Simulation summary

Calculations on the La$_{4}$ZnGa$_{3}$(114) surface (I4/mmm, #139) (terminated by La$_{4}$ZnGa$_{3}$ over La$_{4}$ZnGa$_{3}$) with r²SCAN yield a work function φ of 3.2 eV. Calculations on the P6/mmm zirconium diboride (10-11)/F-43m zinc selenide (110) interface with r2SCAN+rVV10 with HSE06 band edges (remark: this method failed a lab check: a barrier's change between two metals on one substrate) yield an electron barrier height of 0.443 eV and a hole barrier height of 1.90 eV. Calculations on Ca2BiCrO6 (P21/m) with r2SCAN+U yield a Bi NQCC (absolute value) of 187 MHz and a highest pure quadrupole resonance frequency of bismuth of 30.7 MHz. With r²SCAN, we obtain for the 99Ru Mössbauer spectrum of Ru$_{5}$Ir$_{7}$ (Cm, #8) a site-averaged isomer shift δ$_{IS}$ (rel. to Ru metal) of -0.10 mm/s.